First-principles data

- PtSTe/HfSeS heterobilayer: r2SCAN+rVV10 with HSE06 band edges CBO (PtSTe relative to HfSeS) 0.867 eV
- SnSe2 on PtTeSe: r2SCAN+rVV10 with HSE06 band edges CBO (SnSe2 relative to PtTeSe) -0.559 eV
- Bi2Te2S on BiOBr: r2SCAN+rVV10 with HSE06 band edges CBO (Bi2Te2S relative to BiOBr) -0.0489 eV
- PtSTe/ZrNCl heterobilayer: r2SCAN+rVV10 with HSE06 band edges (remark: unreliable, as it has next to no gap) CBO (PtSTe relative to ZrNCl) 0.670 eV
- Mo0.25W0.75Te2 on WSTe: r2SCAN+rVV10 with HSE06 band edges CBO (Mo0.25W0.75Te2 relative to WSTe) -0.600 eV
- MoSe2 on PtO2: r2SCAN+rVV10 with HSE06 band edges CBO (MoSe2 relative to PtO2) 0.806 eV
- Mo0.25W0.75S2/PtTeS heterobilayer: r2SCAN+rVV10 with HSE06 band edges CBO (Mo0.25W0.75S2 relative to PtTeS) 1.28 eV
- Mo0.25W0.75Te2 on WTeSe: r2SCAN+rVV10 with HSE06 band edges CBO (Mo0.25W0.75Te2 relative to WTeSe) 0.256 eV